First-principles data

Crystal & Space group & Method & Bare plasma frequency ω_pl [eV] & RMS Fermi velocity [×10⁵ m/s] & Product of resistivity and mean free path [×10⁻¹⁶ Ω m²] & Lowest free-carrier plasma energy [eV] & Maximum plasma frequency [eV] & Figure of merit ρλ along the optimal transport axis [×10⁻¹⁶ Ω m²] \\
\hline
Ca2Ni7GaP3 & I-4m2 & DFT-r2SCAN & 3.53 & 3.78 & 15.4 & 1.02 & 4.27 & 10.6 \\